{"formula": "Pnma La2TiO5(001) on Cmcm Gd3NbO7(100)", "xc": "r²SCAN+rVV10", "work of separation [J/m²]": 2.09, "shortest distance across [Å]": 2.21, "interface dipole [eV]": 0.219}
{"formula": "I41/amd Mo2N(001) on Fm-3m Au(100)", "xc": "r²SCAN+rVV10", "work of separation [J/m²]": 2.85, "shortest distance across [Å]": 2.42, "contact potential [eV]": -1.40}
{"formula": "cubic Nb3Sn(110)/rhombohedral LaAlO3(11-20) interface", "xc": "r²SCAN+rVV10", "remark": "this method failed a lab check: work of separation", "work of separation [J/m²]": 2.16}
{"formula": "cubic GaSb(110)/cubic BN(110) interface", "xc": "r²SCAN+rVV10", "work of separation [J/m²]": 0.33, "shortest distance across [Å]": 2.61, "interface dipole [eV]": -1.06}
{"formula": "matlockite-type BaHCl(001)/tetragonal SnO2(100) interface", "xc": "r²SCAN+rVV10", "work of separation [J/m²]": 0.389, "shortest distance across [Å]": 2.67, "interface dipole [eV]": -0.693}
{"formula": "hexagonal ZnO(11-20)/tetragonal BaCu2O2(100) interface", "xc": "r²SCAN+rVV10", "work of separation [J/m²]": 1.61, "shortest distance across [Å]": 1.84, "interface dipole [eV]": 1.86}
{"formula": "orthorhombic Y3Ge5(001)/cubic NdSe(100) interface", "xc": "r²SCAN+rVV10", "work of separation [J/m²]": 1.42, "shortest distance across [Å]": 3.06, "contact potential [eV]": 2.02}
{"formula": "tetragonal Ba2Nb5O9(001)/hexagonal LiPd(10-10) interface", "xc": "r²SCAN+rVV10", "work of separation [J/m²]": 1.90, "shortest distance across [Å]": 1.86, "contact potential [eV]": -0.17}